Simulation summary

* monoclinic Ac2 Hf1 Mg1 Te6 [No. 14]: DD-RSH-CAM with spin-orbit coupling computed excess of the least direct gap over the band gap by DD-RSH-CAM 0.14 eV